Calculated properties

[r2SCAN] CaZr5C3 (space group P3m1, #156): unit cell volume = 164.8 Å³, number of atoms in the cell = 9
[r2SCAN] Mg5SSeTe3 (space group R3m, #160): unit-cell volume (hexagonal axes, 30 atoms) = 894.9 Å³